r²SCAN+U gives Cu8O7 in I-4m2 a volume of the conventional unit cell (Z = 2) of 337.2 Å³.
r²SCAN predicts that Sc1 Se1 in P6₃/mmc has a volume of the conventional unit cell of 82.76 Å³ and a number of formula units Z of 2.
r²SCAN predicts that In5 Se8 in P4̄2m has a volume of the conventional unit cell of 400.3 Å³ and a number of formula units Z of 1.
LDA predicts that Ag1 Ni1 in P6̄m2 has a volume of the conventional unit cell (Z = 1) of 26.31 Å³ and a volume per atom of 13.15 Å³.
HSE06 predicts that Al1 K2 O6 Ta1 in Fm3̄m has a volume of the conventional unit cell (Z = 4) of 476.0 Å³.
r²SCAN+rVV10 gives Ba2 In2 Sb4 Sr1 in C2/m a volume of the conventional unit cell of 632.5 Å³ and a number of formula units Z of 2.
r²SCAN predicts that Cu8 Si1 in I4/mmm has a volume of the conventional unit cell of 207.2 Å³, a number of atoms in the cell of 18 and a volume per atom of 11.51 Å³.
rev-vdW-DF2 predicts that P in Cmme has a volume of the conventional unit cell (4 atoms) of 73.32 Å³.
PET-MAD-S 1.6 (machine-learned potential) gives LuAgSSe in R-3m a volume of the conventional unit cell (hexagonal axes) of 538.7 Å³ and a number of atoms in the cell of 24.
PBE predicts that monoclinic Ag₃VO₄ has a volume of the conventional unit cell of 491.2 Å³ and a number of formula units Z of 4.
r²SCAN predicts that Cd1 F9 Rb3 Zn2 in P3̄m1 has a volume of the conventional unit cell (15 atoms) of 222.8 Å³ and a volume per atom of 14.85 Å³.
r²SCAN+rVV10 gives Br4 F2 Hf1 Sc1 in Cmmm a volume of the conventional unit cell of 787.2 Å³ and a number of formula units Z of 4.